Computed values

Crystal; Space group; Method; Result
NbPt8; I4/mmm; DFT (PBEsol); "conventional cell volume 272.9 Å³; number of atoms in the cell 18"
TiHf5C6; C2/m, #12; PET-MAD-S 1.6 (machine-learned potential); conventional cell volume (Z = 2) 291.5 Å³